Calculated properties

amorphous La51Nb49 oxide / r2SCAN+rVV10 (remark: a learned potential made the glass) / electronic dielectric constant: 4.35 / static dielectric constant κ: 23.3
rhombohedral Ba4CoI2O12 in R-3m / r2SCAN / electron density-of-states effective mass: 0.53 mₑ / CB effective density of states at room temperature: 9.7e+18 cm^-3 / energy separation to the next conduction band of the same spin: 0.28 eV / valence-band hole effective mass: 11 mₑ / valence-band density-of-states effective mass: 9.6 mₑ / effective DOS N_v (T = 300 K): 7.4e+20 cm^-3
cubic intermetallic Ir2FeAl in Fm-3m / r2SCAN / imaginary part of the interband dielectric function at 0.5 eV: 8.0 / imaginary part of the interband dielectric function at 0.75 eV: 15 / imaginary part of the interband dielectric function at 1 eV: 16 / imaginary part of the interband dielectric function at 1.25 eV: 15 / imaginary part of the interband dielectric function at 1.5 eV: 16 / imaginary part of the interband dielectric function at 2 eV: 23
monoclinic intermetallic Mg5ZrTa3 in C2/c / HSE06 / density of states N(E) averaged over approximately E_F ± 0.4 eV: 0.418 states/eV per atom
Y2NiZn7 in P-4m2 / r2SCAN / imaginary part of the interband dielectric function at 0.5 eV: 99 / imaginary part of the interband dielectric function at 0.75 eV: 49 / imaginary part of the interband dielectric function at 1 eV: 32 / imaginary part of the interband dielectric function at 1.25 eV: 21 / imaginary part of the interband dielectric function at 1.5 eV: 12 / imaginary part of the interband dielectric function at 2 eV: 9.8
non-crystalline Si42S58 (at.%) / r2SCAN+rVV10 (remark: a learned potential made the glass) / density: 1.79 g/cm3
monoclinic rubidium thallium tantalum bromide (RbTl2TaBr8) in P2/m / HSE06 / computed minimum direct band gap: 1.75 eV / computed band gap including spin-orbit coupling: 1.66 eV / computed E_g^dir (with SOC): 1.70 eV
tetragonal ZnAl2GeN4 in I-42m / HSE06+D3 / computed energy band gap: 4.43 eV
monoclinic Zn2Ge2AsP3 in C2 / r2SCAN+rVV10 / r2SCAN Boltzmann-transport lattice thermal conductivity κ_l along the best-conducting direction at room temperature: 31.79 W/m·K / κ_lat of a polycrystal with 50 nm grains normalised to the single-crystal value (vdW-corrected r2SCAN, T = 300 K): 22.1 %
In2SnSe5 in P1 / r2SCAN and r2SCAN+rVV10 / highest polar longitudinal optical phonon frequency: 266 cm-1
monoclinic barium zinc fluoride (BaZn2F6) in C2/m / HSE06 / computed minimum direct band gap: 7.15 eV / computed band gap including spin-orbit coupling: 6.91 eV
trigonal CoPdTeO6 in P-31c, temp. 600 K / r2SCAN+U / cubic-to-harmonic force ratio in percent at classical thermal displacements: 17 / percent of heat-carrying phonon scattering due to four-phonon processes: 10 / percentage of lattice thermal conductivity from wave-like tunnelling: 7
Ba2MgAu3As4 in P-4m2 / r2SCAN / unscreened plasma energy of the conduction electrons: 3.75 eV / lowest bare plasma energy over all polarisations: 0.97 eV / lowest plasmon energy: 11.93 eV / total solar absorptance of an opaque surface: 55 % / daylight transmission at 10 nm thickness: 36 % / hyperbolic spectral bandwidth Δ(ħω): 0.38 eV
cubic scandium tin boride (Sc3SnB) in Pm-3m, (310) slab / r2SCAN / specific surface energy: 1.69 J m-2
monoclinic AgPO4 in C2/c / HSE06 / computed energy band gap: 2.38 eV
trigonal lithium scandium molybdenum oxide (LiScMo2O8) in P-3m1 / r2SCAN shifted to the HSE06 gap / refractive index n (λ → ∞): 1.99 / high-frequency dielectric constant ε_∞: 3.94 / n at 589 nm: 2.04 / long-wavelength Δn: 0.035 / optical anisotropy Δn (589 nm): 0.034 / Abbe number: 28
trigonal barium calcium magnesium silicide (BaCaMg2Si2) in P-3m1 / r2SCAN / intensity reflection coefficient at 450 nm: 47 % / intensity reflection coefficient at 550 nm: 45 % / intensity reflection coefficient at 633 nm: 48 % / intensity reflection coefficient at 650 nm: 47 %
tetragonal neptunium ruthenium silicide (NpRu2Si2) in I4/mmm / r2SCAN / unscreened plasma energy of the conduction electrons: 3.62 eV / lowest plasmon energy: 17.18 eV / total solar absorptance of an opaque surface: 47 % / daylight transmission at 10 nm thickness: 26 % / average imaginary part of the interband relative permittivity (800–2500 nm): 28
triclinic intermetallic MgAg5Au5 in P-1 / r2SCAN / distance between the nearest silver and gold atoms: 2.78 Å / minimum Au–Au interatomic distance: 2.78 Å / distance between the nearest magnesium and gold atoms: 2.79 Å / minimum Ag–Ag interatomic distance: 2.81 Å
tetragonal intermetallic BaPdZnGa2 in I-4m2 / r2SCAN / partial DOS of Ba 5d states at E_F per eV and Ba atom: 0.47 / partial DOS of Pd 4d states at E_F per eV and Pd atom: 0.24 / partial DOS of Zn 3d states at E_F per eV and Zn atom: 0.014 / partial DOS of Ga 4s states at E_F per eV and Ga atom: 0.056 / partial DOS of Ga 4p states at E_F per eV and Ga atom: 0.48
triclinic K2Co(SeO4)2·2H2O in P-1 / r2SCAN+U / hole effective mass along the a axis: 9.1 mₑ
Pnma SrNbO3 (101) contact on Cmcm AgCuS (010) / r2SCAN+rVV10 with HSE06 band edges (remark: this method failed a lab check: a barrier's change between two metals on one substrate) / n-type Schottky barrier: 0.24 eV / p-type Schottky barrier: 0.89 eV
SrLaGa3O7 in Cmm2, F on O's site, site 4d at 0.15 0 0.81, in the growth that favours it most / r2SCAN with HSE06 band edges / formation energy at the VBM for charge state +1: -2.69 eV / formation energy at the VBM for charge state -1: 5.77 eV
tetragonal intermetallic FeRh4AgGa2 in P4/mmm / PBEsol+SOC / total magnetic moment per atom: 0.56 μB/atom